DFT results

triclinic AcMn2SnO6 (No. 1)
functional: r²SCAN+U
electron effective mass along a direction 9° from [001]: 4.8 m_e
electron m* at 9° relative to the a axis: 5.0 m_e
electron effective mass at 4° from the normal to the ac plane: 21 m_e

trigonal RbMgAsI6 (No. 149)
functional: r²SCAN+rVV10
conduction-band effective mass parallel to the ab plane: 1.8 m_e
electron mass parallel to the c-axis: 1.1 m_e

K3Cr2P3S12 (P21/c)
functional: r²SCAN+rVV10
electron effective mass along b: 37 m_e

triclinic K2InTiI6 (No. 1)
functional: r²SCAN+U+rVV10
electron effective mass along a direction 16° from [001]: 4.9 m_e
electron mass 15° off the [10−1] direction: 14 m_e

monoclinic TmMoO4Cl (No. 12)
functional: r2SCAN meta-GGA
electron m* at 23° relative to the a axis: 1.2 m_e
electron effective mass along b: 1.5 m_e
electron effective mass along a direction 23° from the reciprocal axis c*: 2.2 m_e

orthorhombic BaI2 (No. 62)
functional: r²SCAN+rVV10
electron mass parallel to the c-axis: 0.53 m_e
electron effective mass along the a axis: 0.54 m_e
electron effective mass along b: 0.67 m_e

triclinic CoCrF6 (No. 2)
functional: r²SCAN+U
electron mass 8° off the [1−11] direction: 5.7 m_e
electron mass 14° off the [11−1] direction: 18 m_e
electron mass 13° off the [1−1−1] direction: 30 m_e

triclinic Tl2SrFeBr6 (No. 2)
functional: r²SCAN+U+rVV10
electron mass 8° off the [111] direction: 16 m_e
electron mass 6° off the [11−1] direction: 30 m_e

orthorhombic Ca2TaN3 (No. 36)
functional: r2SCAN meta-GGA
electron mass parallel to the c-axis: 0.88 m_e
electron effective mass along the a axis: 1.4 m_e
electron effective mass along b: 3.0 m_e

Li-natrolite (Li2Al2Si3O10·2H2O)
functional: r2SCAN meta-GGA
electron mass parallel to the c-axis: 0.53 m_e
electron effective mass along the a axis: 0.55 m_e
electron effective mass along b: 0.55 m_e

monoclinic CsBiO2 (No. 15)
functional: r2SCAN meta-GGA
electron effective mass along b: 0.90 m_e
electron effective mass along a direction 6° from [001]: 0.92 m_e
m_n* at 6° to the bc-plane normal: 1.6 m_e

triclinic C19H14O3 (No. 2)
functional: r²SCAN+rVV10
electron mass 16° off the [1−10] direction: 2.7 m_e
electron mass 18° off the [110] direction: 5.3 m_e
electron effective mass along a direction 11° from the reciprocal axis c*: 12 m_e